{"formula": "LaPt2Zn2", "sg": "#139", "case": "Au atom occupying a Zn lattice site (AuZn), 1 in 10", "xc": "HSE12s", "DOS near EF (about ±0.4 eV) [states/eV per atom]": 0.373}
{"formula": "brownmillerite-type Sr2MnGaO5", "case": "neutral Mn-site vacancy (VMn), 36-atom cell", "xc": "DFT-PBEsol", "DOS near EF (about ±0.4 eV) [states/eV per atom]": 0.145, "spin polarization around the Fermi energy [%]": 99.07, "net spin magnetisation per cell [μ_B]": 9, "largest local magnetic moment (spin contribution) [μ_B]": 2.750}